First-principles data

Formula  Symmetry  Method  Remark  Result
Mg4VO5  I4/m  r²SCAN+U  -  total spin moment 0.00 μB per formula unit
Ba2Pd2Ge  Fdd2, #43  r²SCAN  -  total spin moment 0.00 μB per formula unit
CaGe4O9  C2, #5  r²SCAN  -  total magnetic moment 0.00 μB per formula unit
Sr2Cr3As2O2  I-4m2, #119  mBEEF  another spin order may be lower  net magnetic moment 3.25 μB per formula unit
TlAc3O6  Cmc2_1, #36  HSE06  -  net moment 0.00 μB/formula unit
PdCl2  Imma, #74  r²SCAN+rVV10  -  net moment 0.00 μB/formula unit
Ga2Al4O9  C2/m, #12  HSE06  -  magnetic moment 0.00 μB per formula unit
Zr4Cu3  P6/mmm, #191  PBE  -  total spin moment 0.00 μB/formula unit